formula  symmetry  method  result
LaAgCuGa3  P-6m2  DFT (PBEsol)  volume of the conventional unit cell (6 atoms) 108.6 Å³
FeAl3  P42/mnm  HSE06 hybrid DFT  volume of the conventional unit cell 241.0 Å³; number of atoms in the cell 16
rhombohedral LuFe2O4  R-3m  LAK  volume of the conventional unit cell (hexagonal axes, Z = 3) 261.2 Å³
monoclinic Cu2Sc2SiGeSe8  C2  SevenNet-0+D3(BJ) (machine-learned potential)  volume of the conventional unit cell 689.9 Å³; number of atoms in the cell 28
monoclinic Na2Cu4S3  C2/m  r2SCAN meta-GGA  volume of the conventional unit cell (Z = 4) 587.9 Å³; volume per atom 16.33 Å³
monoclinic Ti6Mn7H2  C2  r2SCAN meta-GGA  volume of the conventional unit cell 393.6 Å³; number of atoms in the cell 30
AlB2-type tungsten diboride  P6/mmm  MS2  volume of the conventional unit cell 26.19 Å³; number of atoms in the cell 3
tetragonal HfTaZr  P4/nmm  r2SCAN meta-GGA  volume of the conventional unit cell (6 atoms) 125.7 Å³; volume per atom 20.95 Å³
stannite CZTS  -  r2SCAN meta-GGA  volume of the conventional unit cell (Z = 2) 317.6 Å³
rhombohedral NiAl3 (nickel trialuminide)  R-3m  CHGNet 0.3.0 (machine-learned potential)  volume of the conventional unit cell (hexagonal axes, Z = 3) 172.4 Å³
trigonal BaZn2As2  P-3m1  revTPSS  volume of the conventional unit cell (5 atoms) 118.3 Å³
monoclinic KVBr6  C2/m  N12  volume of the conventional unit cell 578.6 Å³; number of formula units Z 2
orthorhombic V3Ir2  Fmmm  MACE-MPA-0 (machine-learned potential)  volume of the conventional unit cell 268.6 Å³; number of formula units Z 4; volume per atom 13.43 Å³
rhombohedral Sr6YIn(BO3)6  R-3  HSE06 hybrid DFT  volume of the conventional unit cell (hexagonal axes) 1222 Å³; number of formula units Z 3
Ba2Nb2O7  Cmc21  DFT (PBEsol)  volume of the conventional unit cell 640.6 Å³; number of atoms in the cell 44; volume per atom 14.56 Å³
W2O5  C2/c  HSE06 hybrid DFT  volume of the conventional unit cell (28 atoms) 326.0 Å³; volume per atom 11.64 Å³
orthorhombic Fr6Te2S  Pnma  r2SCAN+rVV10  volume of the conventional unit cell 1769 Å³; number of atoms in the cell 36
Au2RuO6  P-4n2  r2SCAN meta-GGA  volume of the conventional unit cell (36 atoms) 460.8 Å³; volume per atom 12.80 Å³
triclinic Li5Fe2Ni3O10  P-1  PBE+U  volume of the conventional unit cell 179.2 Å³; number of formula units Z 1; volume per atom 8.960 Å³
trigonal VPtSSe3  P3m1  r2SCAN+D3(BJ)  volume of the conventional unit cell 120.6 Å³; number of formula units Z 1
monoclinic Fe2P3O10  P2_1/m  r2SCAN+U  volume of the conventional unit cell (Z = 2) 348.6 Å³
rock-salt potassium hydride  -  revPBE  volume of the conventional unit cell 197.5 Å³; number of atoms in the cell 8
BaHgCdSb2  Pnma  HSE06+D3  volume of the conventional unit cell (20 atoms) 591.8 Å³
cubic LiMgCuAl  F-43m  r2SCAN meta-GGA  volume of the conventional unit cell (16 atoms) 233.9 Å³; volume per atom 14.62 Å³
GeSSe  P21/c  PET-MAD-S 1.6+D3(BJ) (machine-learned potential)  volume of the conventional unit cell 310.1 Å³; number of atoms in the cell 12; volume per atom 25.84 Å³
tetragonal Sr2TiNbS6  P4/mmm  DFT (PBE)  volume of the conventional unit cell (10 atoms) 223.6 Å³
cubic Ni3HgN  Pm-3m  r2SCAN+rVV10  volume of the conventional unit cell (Z = 1) 55.75 Å³
hexagonal Mo2CSi  P6_3/mmc  PET-OMAD-S (machine-learned potential)  volume of the conventional unit cell (Z = 2) 100.0 Å³
triclinic Ni2InSb3  P1  r2SCAN+rVV10  volume of the conventional unit cell 1772 Å³; number of formula units Z 13
Bi6SbAs3Se4  P1  PET-MAD-S 1.6 (machine-learned potential)  volume of the conventional unit cell 423.2 Å³; number of atoms in the cell 14
Li3FeH7  P1  r2SCAN meta-GGA  volume of the conventional unit cell (Z = 1) 74.91 Å³
monoclinic InCl3 (indium(III) chloride)  C2/m  revTPSS  volume of the conventional unit cell 549.8 Å³; number of formula units Z 4; volume per atom 34.36 Å³